{"compound": "W2B3", "space_group": "Imm2", "system": "+0.5% biaxial strain in the (100) plane", "method": "r2SCAN", "D(E) averaged from about 0.2 eV below to about 0.2 eV above E_F [states/eV per atom]": 0.253, "E(ε) − E(0) [meV per atom]": 1.019, "direction-averaged in-plane stress σ_ip (positive for tension) [GPa]": 3.454}